Calculated properties

| formula | space group | functional | result |
|---|---|---|---|
| orthorhombic Ca₈Zn₂Sn | Imm2 | r2SCAN | mean Ca Bader volume 19.5 Å3; mean Zn Bader volume 66.0 Å3; mean Sn Bader volume 64.0 Å3 |
| HfF4 | P21/c | r2SCAN | mean Hf Bader volume 9.2 Å3; mean F Bader volume 12.4 Å3 |
| bcc Sr | - | r2SCAN | mean Sr Bader volume 55.6 Å3 |
| tetragonal BaMgInGa₂ | I4̄m2 | r2SCAN | mean Ba Bader volume 27.9 Å3; mean Mg Bader volume 8.7 Å3; mean In Bader volume 29.6 Å3; mean Ga Bader volume 30.4 Å3 |
| monoclinic Ti₄Ni₃Pd₂ | C2/m | r2SCAN | mean Ti Bader volume 10.3 Å3; mean Ni Bader volume 15.0 Å3; mean Pd Bader volume 19.2 Å3 |
| KCo5Se8 | C2/m | r2SCAN | mean K Bader volume 21.5 Å3; mean Co Bader volume 10.3 Å3; mean Se Bader volume 23.8 Å3 |
| tetragonal MgIn₃Sn₄ | P4/mmm | r2SCAN | mean Mg Bader volume 7.9 Å3; mean In Bader volume 25.1 Å3; mean Sn Bader volume 31.2 Å3 |
| Ti2Rh2Zn | Immm | r2SCAN | mean Ti Bader volume 10.5 Å3; mean Rh Bader volume 21.0 Å3; mean Zn Bader volume 14.1 Å3 |
| monoclinic Sr₂Ca₂MnFe₃O₁₂ | Pm | r2SCAN+U | mean Sr Bader volume 14.6 Å3; mean Ca Bader volume 11.5 Å3; mean Mn Bader volume 6.7 Å3; mean Fe Bader volume 6.6 Å3; mean O Bader volume 11.8 Å3 |
| tetragonal YSc₂GaC | P4/mmm | r2SCAN | mean Y Bader volume 15.8 Å3; mean Sc Bader volume 12.5 Å3; mean Ga Bader volume 38.6 Å3; mean C Bader volume 18.2 Å3 |
| C6H10N8O8Zn3 | P21/c | r2SCAN+rVV10 | mean Zn Bader volume 10.2 Å3; mean C Bader volume 6.8 Å3; mean O Bader volume 16.9 Å3; mean N Bader volume 12.4 Å3; mean H Bader volume 3.6 Å3 |
| ZrPtZn11 | C2/m | r2SCAN | mean Zr Bader volume 16.4 Å3; mean Pt Bader volume 20.5 Å3; mean Zn Bader volume 14.1 Å3 |